{"compound": "Ti₆InSb", "space_group": "Amm2", "system": "double counting: fixed, bands: r2scan, kelvin: 600", "method": "r2SCAN+DMFT at 600 K with a fixed double counting", "spectral weight on magnetic ions normalised to the total at the poorer edge of the DMFT energy gap, assigned 0 if there is no gap or a broad band sets it [%]": 0.00, "electronic heat capacity coefficient by DMFT [mJ/(mol K²)]": 21.04}
{"compound": "Y₂Ni₂Ga₇Ge", "space_group": "I4mm", "method": "PBEsol+DMFT at 600 K with a fixed double counting", "spectral weight on magnetic ions normalised to the total at the poorer edge of the DMFT energy gap, assigned 0 if there is no gap or a broad band sets it [%]": 0.00, "electronic heat capacity coefficient by DMFT [mJ/(mol K²)]": 11.3}
{"compound": "Ti₂In₂N", "space_group": "R-3m", "method": "PBEsol+DMFT at 600 K with a fixed double counting", "spectral weight on magnetic ions normalised to the total at the poorer edge of the DMFT energy gap, assigned 0 if there is no gap or a broad band sets it [%]": 0.00, "electronic heat capacity coefficient by DMFT [mJ/(mol K²)]": 8.35}
{"compound": "YZrCo₆B₄", "space_group": "P6/mmm", "system": "double counting: fixed, bands: r2scan, kelvin: 600", "method": "r2SCAN+DMFT at 600 K with a fixed double counting", "spectral weight on magnetic ions normalised to the total at the poorer edge of the DMFT energy gap, assigned 0 if there is no gap or a broad band sets it [%]": 0.00, "electronic heat capacity coefficient by DMFT [mJ/(mol K²)]": 13}
{"compound": "ScCo₄Ge₆", "space_group": "R-3m", "system": "double counting: fixed, bands: pbesol, kelvin: 600", "method": "PBEsol+DMFT at 600 K with a fixed double counting", "spectral weight on magnetic ions normalised to the total at the poorer edge of the DMFT energy gap, assigned 0 if there is no gap or a broad band sets it [%]": 0.00, "electronic heat capacity coefficient by DMFT [mJ/(mol K²)]": 21.6}
{"compound": "Sm₂Co₃Ga₉", "space_group": "Cmcm", "method": "PBEsol+DMFT at 600 K with a fixed double counting", "remark": "4f levels left out", "spectral weight on magnetic ions normalised to the total at the poorer edge of the DMFT energy gap, assigned 0 if there is no gap or a broad band sets it [%]": 0.00, "electronic heat capacity coefficient by DMFT [mJ/(mol K²)]": 19.5}
{"compound": "Ti₃CSb", "space_group": "Cmcm", "method": "r2SCAN+DMFT at 600 K with a fixed double counting", "spectral weight on magnetic ions normalised to the total at the poorer edge of the DMFT energy gap, assigned 0 if there is no gap or a broad band sets it [%]": 0.00, "electronic heat capacity coefficient by DMFT [mJ/(mol K²)]": 7.05}
{"compound": "TiFeAl", "space_group": "Imma", "system": "double counting: fixed, bands: r2scan, kelvin: 600", "method": "r2SCAN+DMFT at 600 K with a fixed double counting", "spectral weight on magnetic ions normalised to the total at the poorer edge of the DMFT energy gap, assigned 0 if there is no gap or a broad band sets it [%]": 0.00, "electronic heat capacity coefficient by DMFT [mJ/(mol K²)]": 16.2}